DFT results

- Cs₂(AsF₆)F₂ in C2/m, #12: HSE theoretical electronic band gap 4.4 eV
- Sr2MgNi3Sn4 in P-4m2: r²SCAN density of states at the Fermi level 0.51 per eV per atom
- ZnAl₂O₄(110) (Fd-3m) on a BaTiO₃(110) (P4mm) substrate, fit 2: r²SCAN+rVV10 with HSE06 band edges VBO (film − the substrate) -0.172 eV, CBO (film − the substrate) 2.58 eV
- NbV₂Si₆ in C222, #21, on the lattice of NbV2Ge6: GGA-PBEsol DOS near E_F (about ±0.2 eV) 0.551 states/eV per atom
- Y₂AgF₇ in R-3m, #166: r²SCAN Frohlich constant for electrons 4.71, electron polaron binding energy E_p 249 meV, electron-polaron mass m_pol 3.2 m₀, Fröhlich α (holes) 17.4, average energy of the polar longitudinal-optic modes 49 meV
- chalcopyrite zinc tin diarsenide in I-42d, #122: r²SCAN+rVV10 pressure shift rate of the highest-frequency vibrational mode 6.6 cm-1/GPa, γ_i of the highest-frequency mode 1.78, minimum phonon Gruneisen parameter with a low-frequency cutoff of 50 cm-1 -1.7, elastic bulk modulus 65 GPa
- Ag₃SnP₇(010) surface in P2₁/m, #11, top layer AgSnP, then Ag, from the bulk band edges: r²SCAN VBM depth below vacuum 4.5 eV
- ScNiGa in P6₃/mmc, #194: LDA DOS near E_F (about ±0.2 eV) 0.525 states/eV per atom
- NiSb(10-11) (P6₃/mmc) deposited on Sr(0001) (P6₃/mmc), fit 3: r²SCAN+rVV10 interfacial work of separation 2.14 J/m^2, shortest interfacial contact distance 2.80 angstrom, interfacial contact potential 1.61 eV
- FeCo₅Pd₂(11-20) surface in P3m1, #156, 6.4 Å film: HSE12 theoretical electronic band gap 0.0 eV
- silver hexafluorotantalate in R-3, #148: r²SCAN m_e* (DOS) 7.5 m₀, N_C (300 K) 5.2e+20 cm⁻³, ΔE to next CB 0.11 eV, effective mass of holes 6.9 m₀, valence-band density-of-states effective mass 21 m₀, effective DOS N_v (T = 300 K) 2.4e+21 cm⁻³
- Cu2CdSnTe4 in I-42m: HSE06 with spin–orbit coupling intrinsic S_aa(300 K) -314 μV K⁻¹, intrinsic S_aa(600 K) -190 μV K⁻¹, intrinsic S_aa(900 K) -127 μV K⁻¹, S_c (undoped, 300 K) -268 μV K⁻¹, S_c (undoped, 600 K) -136 μV K⁻¹, S_c (undoped, 900 K) -69 μV K⁻¹
- Sr2As in I4/mmm, neutral As interstitial, 30-atom cell, As-rich: MS1 (remark: doubtful: it includes the strain energy of another functional's geometry) formation energy -0.8 eV
- Cd₁₆Zn₁₅InNTe₃₁ in Cm, #8: HSEsol ΔH_f -0.5 eV/atom
- a-HfO₂, point defect Si_{O}, mean over sites: HSE (remark: this method failed its lab check; a learned potential made the glass) E(+2/+1) - E_VBM 3.99 eV, E_CBM - E(+2/+1) 1.67 eV, E(+1/0) - E_VBM 3.64 eV, E_CBM - E(+1/0) 2.02 eV, E(0/−1) - E_VBM 4.54 eV, E_CBM - E(0/−1) 1.11 eV
- Y₃N₂(11-20) surface in R-3m, #166, 5.2 Å film: HSE (remark: doubtful: it includes the strain energy of another functional's geometry) surface energy σ 1.5 J/m^2
- CaY₂Ga₉ in P4/mmm, #123: r²SCAN elastic stiffness constant C11 113 GPa, elastic stiffness constant C12 39.6 GPa, elastic stiffness constant C13 38.2 GPa, elastic stiffness constant C33 114 GPa, elastic stiffness constant C44 41.6 GPa, elastic stiffness constant C66 42.2 GPa
- trivanadium heptaoxide in C2/c, #15: r²SCAN+rVV10 ΔH_f -2.5 eV/atom
- V₂Ru₂SbAs in Pm, #6: r²SCAN with spin–orbit coupling spin splitting ΔE_VB 0.00 meV, CB spin splitting 0.00 meV
- BaSe2 in I4/mmm: r²SCAN+rVV10 shifted to the HSE06 gap theoretical onset energy in excess of the band gap E_g 0.10 eV, direct absorption edge (α = 10 μm⁻¹) 2.81 eV, direct absorption coefficient at 589 nm 2.0 per μm, ideal PCE at 0.5 μm absorber thickness (direct transitions only) 19.5 %
- Mn₂Co₂Al₇ in C2/m, #12, dilute-limit Ta incorporation: r²SCAN (remark: it replaces Co; with a chemical potential of -1.03 eV for the replaced atom) enthalpy of solution from the pure element 0.23 eV
- Rb₃RhO₄ in I4/mmm, #139, on the lattice of Cs3RhO4: r²SCAN total magnetic moment per atom 0.2 Bohr magnetons per atom
- Li2AgBiF6 in R3: r²SCAN F 2p PDOS per atom integrated over occupied states 5.7, band center ε_2p − E_VBM of occupied F states -3.49 eV
- FrPaO₃ in Pm-3m, #221: r²SCAN V_zz at the Fr nucleus 0.00 ×10²¹ V/m², V_zz at the Pa nucleus 0.00 ×10²¹ V/m², V_zz at the O nucleus 1.52 ×10²¹ V/m², O quadrupolar asymmetry parameter η_Q 0.00, magnitude of the O quadrupole coupling constant 0.939 MHz, highest O NQR frequency 0.282 MHz